Calculated properties

HSE06 hybrid DFT run on orthorhombic CuAlSeS(110) surface in I212121, terminated by CuAlS2 over CuAlSe2, from the bulk band edges finished: E_vac − E_CBM = 3.5 eV